tetragonal TaV3Mn2Os2 [I4mm, tetragonal] by MS-PBEl (remark: doubtful: it includes the strain energy of another functional's geometry) → excess enthalpy over a mechanical mixture of P4/mmm Ta2MnOs and P4/mmm V2MnOs 28.29 meV atom⁻¹